DFT results

Q: What does DFT-HSE06 give for the point defect Cu_i× in rhombohedral Au2SnSb2 in R-3m (35-atom cell, μi = μi(pure element)) (remark: doubtful: it includes the strain energy of another functional's geometry)?
A: The formation energy E_f is 0.25 eV.

Q: What does DFT-HSE06 give for a neutral Ga-on-Mg antisite in Mg2Ga5 in I4/mmm (28-atom cell, Mg-rich) (remark: doubtful: it includes the strain energy of another functional's geometry)?
A: The formation energy E_f is 1.05 eV.